hexagonal Ag$_3$Y$_2$LaF$_{12}$ (P-6, #174)
functional: r2SCAN
total magnetic moment per formula unit: 0.00 μB

CrNi5 (P4/mmm)
functional: r2SCAN-L
remark: doubtful; another spin order may be lower
total magnetic moment per formula unit: 2.47 μB

hexagonal Y$_2$B$_2$Cl (P-6m2, #187)
functional: PBE
total magnetic moment per formula unit: 0.00 μB

orthorhombic ZnY$_2$Si$_3$ (Fddd, #70)
functional: r2SCAN
total magnetic moment per formula unit: 0.00 μB

rhombohedral Ti$_3$Mg$_4$N$_6$ (R-3m, #166)
functional: r2SCAN
total magnetic moment per formula unit: 0.00 μB

LuAgOSe (Ibca)
functional: r2SCAN+rVV10
total magnetic moment per formula unit: 0.00 μB

Nb3Se2S4 (C2/m)
functional: r2SCAN+rVV10
total magnetic moment per formula unit: 0.00 μB

orthorhombic CrAsO$_4$F (Pnma, #62)
functional: r2SCAN
remark: another spin order may be lower
total magnetic moment per formula unit: 2.00 μB